First-principles data

Lu3Ru3GeAs2 (P-6) / DFT (r2SCAN) / volume 17 Å³/atom
tetragonal LiThH$_4$ (P4/mmm) / DFT (r2SCAN) / energy of formation -0.4 eV/atom
PbBiO2I (C2/m) / hybrid DFT (HSE06) / net moment 0.0 μB/atom
hexagonal BaMgHg (P6$_3$/mmc) / DFT (r2SCAN) / net moment 0.0 μB/atom